Simulation summary

Compound	Symmetry	Functional	Result
RbTe2O6	R-3m	r²SCAN	conventional cell volume (hexagonal axes, Z = 6) 835.4 Å³
cubic Ca3AsP	Pm-3m, #221	PBEsol	unit cell volume (Z = 1) 152.9 Å³
TlGaF4	P4/mbm	r²SCAN	cell volume (12 atoms) 176.4 Å³; volume per atom 14.70 Å³
Zr2BS	P63/mmc	r2SCAN+rVV10	volume of the unit cell (8 atoms) 131.4 Å³
rhombohedral ordered In0.25Al0.75P0.5Sb0.5	R3m, #160	PBEsol	unit cell volume (hexagonal axes) 622.1 Å³; number of atoms in the cell 24
orthorhombic TiSiO4	Pmn21, #31	rigid-ion Morse (force field)	unit cell volume (12 atoms) 112.5 Å³
monoclinic GaScY2N4	C2, #5	r²SCAN	unit cell volume 410.9 Å³; number of formula units Z 4
Pb2AlSbO6	P4/mmm	PBEsol	unit-cell volume (Z = 1) 121.1 Å³; volume per atom 12.11 Å³
hexagonal Li3Sb	P63/mmc	AM05	unit cell volume (8 atoms) 156.8 Å³
tetragonal PdPtRu2	P4/mmm, #123	r²SCAN	volume of the conventional unit cell (4 atoms) 57.03 Å³
tetragonal CaNaP	P4/nmm, #129	HSE06	volume of the unit cell (6 atoms) 170.7 Å³; volume per atom 28.44 Å³
orthorhombic Zn27Ir18Ru19Mo16	Amm2, #38	r²SCAN	unit-cell volume 2254 Å³; number of formula units Z 2
orthorhombic TiSnPb2O6	Pmm2, #25	MACE-MPA-0 (machine-learned potential)	unit cell volume 137.3 Å³; number of atoms in the cell 10
tetragonal ordered Hf0.5Zr0.5C	P4/mmm, #123	PBE	volume of the unit cell 51.21 Å³; number of atoms in the cell 4; volume per atom 12.80 Å³
monoclinic ZrSc7Y4O16	Pm, #6	r²SCAN	unit cell volume 669.8 Å³; number of formula units Z 2
tungstenite (WS2)	P63/mmc, #194	r2SCAN+rVV10	unit cell volume 108.8 Å³; number of formula units Z 2
scheelite HfGeO4	-	r²SCAN	unit cell volume (Z = 4) 247.7 Å³
Rh4GaAl3	P4/mmm	MACE-MPA-0 (machine-learned potential)	volume of the conventional unit cell 108.8 Å³; number of atoms in the cell 8
orthorhombic ordered EuZn2Si1.5Ge0.5	Amm2, #38	PBEsol	cell volume V (20 atoms) 356.0 Å³; volume per atom 17.80 Å³
rhombohedral TiNaAsCl	R3m, #160	LDA	cell volume V (hexagonal axes) 226.0 Å³; number of formula units Z 3
orthorhombic Ga2PSb	Pmn21, #31	PBE	cell volume 200.7 Å³; number of formula units Z 2
monoclinic Sc3Y5C2N2S4	Cm, #8	r²SCAN	volume of the conventional unit cell 545.9 Å³; number of atoms in the cell 32; volume per atom 17.06 Å³
monoclinic IrPtCa2F8	C2/m, #12	HSE06	cell volume (Z = 2) 352.1 Å³
orthorhombic Al2GaAs3	Cmcm, #63	PET-OMat-S (machine-learned potential)	unit cell volume (24 atoms) 545.9 Å³